We ran DFT (r2SCAN) on rhombohedral InCrS3 [R3c, rhombohedral] and found that its effective hole mass m_h* along the direction of largest mass is 2.56 m₀, its separation ΔE between the top valence band and the next lower band at the hole band edge is 0.28 eV, its smallest splitting between the lowest and next conduction bands near the conduction band minimum is 0.49 eV and its smallest separation ΔE_min to the next band for near-edge hole states is 0.01 eV. We ran the learned potential PET-OMATPES, at its own relaxed structure and not DFT's on K2CoI3F [Cm] and found that its volume after relaxation with a machine learning potential is 40.59 A^3/atom, its MLFF-predicted E_form after MLFF relaxation is -1.510 eV atom⁻¹ and its ML-potential decomposition energy (negative if stable, all structures relaxed with the same potential) is 52 meV per atom. We ran DFT (r2SCAN) on orthorhombic MnFeSe2 [Pccm, orthorhombic] and found that its mass density is 4.70 g/cm^3, its energy relative to competing phases is 65 meV per atom and its E_coh is 3.85 eV atom⁻¹. We ran PET-OMAD-S (machine-learned potential) on hexagonal LiPt [P-6m2, hexagonal] and found that its B_0 is 129 GPa. When Ti3W2C5 [R-3m] (no spin) is calculated with DFT (r2SCAN), the mean atomic volume is 10 A^3/atom. When orthorhombic CsAuS [Cmcm, orthorhombic] is calculated with r²SCAN+rVV10, the theoretical Kane energy at the minimum direct band gap is 1.21 eV. When InSCl [P21/m] (temperature: 300, bands: hse06, carriers: electrons, doping: 19) is calculated with AMSET (r²SCAN's bands fitted to HSE06's, with spin-orbit coupling), the AMSET-predicted Seebeck coefficient α at 300 K for 10¹⁹ cm⁻³ electron doping is -161 uV/K. We ran r²SCAN+rVV10 on InTeBr [Pnnm] and found that its theoretical VBM–CBM gap is 2.0 eV. We ran DFT (LDA) on cubic ordered Rb0.25Na0.75Br [Pm-3m, cubic] and found that its average electronic part of the relative permittivity is 2.950, its n_∞ (orientational average) is 1.718 and its birefringence (n_e − n_o) is 0.000. When tetragonal BaCu2O2 [I41/amd, tetragonal] is calculated with DFT (r2SCAN), the theoretical minimum vertical gap between the valence and conduction bands is 1.58 eV. When HfZrCAs [P3m1] is calculated with DFT (r2SCAN), the frequency of the lowest Γ-point optical mode (negative values denote imaginary frequencies) is 143.4 cm⁻¹, the phonon contribution to the basal-plane electrical resistivity at 300 K is 91.13 μΩ·cm, the phonon resistivity ρ_ph parallel to c at T = 300 K is 192.0 μΩ·cm, the λ_e-ph is 1.228 and the electronic mean free path ℓ at 300 K is 1.794 nm. We ran r²SCAN+U fit to orders on KNiFeF6 [Pmmm] and found that its spin-wave bandwidth (total-energy mapping method) is 86 meV, its Curie–Weiss temperature Θ_CW from exchange parameters fitted to magnetic orderings is -381 K, its magnon speed from a fit to the energies of magnetic configurations is 18.7 km/s and its mean-field T_N from exchange constants fitted to magnetic orderings is 405 K. We ran DFT-PBEsol on tetragonal LaNiN [P42/mmc, tetragonal] and found that its ρ_ph(300 K) along the most conductive axis is 72.10 μΩ·cm, its ratio of the largest to the smallest principal resistivity is 1.35, its phonon contribution to the electrical resistivity at 77 K (Ziman formula) is 12.82 μΩ·cm, its temperature coefficient of the phonon-limited resistivity at 300 K is 0.38 % per K, its τ_Drude(300 K) is 13.3 fs and its PBEsol plasma energy is 2.05 eV. We ran r²SCAN, averaged at 300 K on tetragonal GaAl4Sb5O20 [I41md, tetragonal] and found that its ⟨m_h*⟩ is 1.52 m₀. We ran DFT-PBEsol on trigonal InGaAlP3 [P3m1, trigonal] (under uniaxial strain of +0.8% in the [0001] direction) and found that its frequency of the lowest Γ-point optical mode (negative values denote imaginary frequencies) is 57.95 cm⁻¹, its average lattice thermal conductivity at 300 K is 32.21 W m-1 K-1, its phonon thermal conductivity perpendicular to the c-axis at 300 K is 36.85 W m-1 K-1, its lattice thermal conductivity parallel to c (300 K) is 22.94 W m-1 K-1 and its direction-averaged lattice contribution to the thermal conductivity at 300 K with every element isotopically pure is 32.75 W m-1 K-1. We ran r²SCAN+U on rhombohedral Ca2FeNbO6 [R3, rhombohedral] and found that its E_form is -2.9 eV atom⁻¹. When RbCdScTe3 [Cmcm] is calculated with DFT (r2SCAN), the mass density is 5.03 g/cm^3 and the E_coh is 3.26 eV atom⁻¹. When calcium in Al6Ga30N36 is calculated with VASP (PBE+U), the defect level above the VBM is 0.7997 eV, the log10 hole capture coefficient is -5.93 cm³/s, the luminescence photon energy is 2.32 eV and the radiative capture coefficient C_n is 0.165 10⁻¹³ cm³/s. When tetragonal CuCo3S4 [I-42m, tetragonal] (double counting: fixed, kelvin: 600) is calculated with PBEsol+DMFT at 600 K with a fixed double counting, paramagnetic, the DMFT-calculated electronic gap of the paramagnet is 0.0 eV, the DMFT mass renormalization is 3.4, the DMFT electronic specific heat coefficient per formula unit is 81.0 mJ/(mol K²), the largest long-lived local moment of the paramagnet along a single axis from dynamical mean-field theory is 1.5 μ_B and the highest DMFT-calculated instantaneous local moment along the quantization axis is 1.97 μ_B. We ran DFT (r2SCAN) on tetragonal Na2ZrSiO5 [P4/nmm, tetragonal] and found that its E_form is -2.9 eV atom⁻¹. When orthorhombic ordered PdGe0.5Si0.5 [Pmm2, orthorhombic] is calculated with DFT-PBE, the average DOS within approximately ±0.2 eV of the Fermi level is 0.245 states/eV per atom and the Fermi velocity averaged over the Fermi surface is 7.426 10⁵ m/s. When hexagonal InTaS2 [P-6m2, hexagonal] is calculated with DFT (r2SCAN), the r2SCAN electron-phonon resistivity at 300 K in the lowest-resistivity direction is 39.86 μΩ·cm, the resistivity anisotropy ρ_max/ρ_min (r2SCAN) is 1.38, the phonon-limited resistivity at 77 K from the Ziman formula (r2SCAN) is 8.58 μΩ·cm, the phonon-limited (1/ρ)(dρ/dT) at T = 300 K from r2SCAN is 0.36 % per K, the τ_Drude (300 K, r2SCAN) is 7.8 fs and the Drude plasma frequency calculated with r2SCAN is 3.78 eV. When cubic TiWTaAl [F-43m, cubic] is calculated with DFT-PBEsol (remark: without LO-TO splitting), the highest phonon wavenumber at q = 0 (without LO–TO splitting) is 321 cm⁻¹. When Sr2ZnMoO6 [I4/m] is calculated with DFT-PBE, the mass density is 5.63 g/cm^3, the energy relative to competing phases is 39 meV per atom and the E_coh is 5.28 eV atom⁻¹.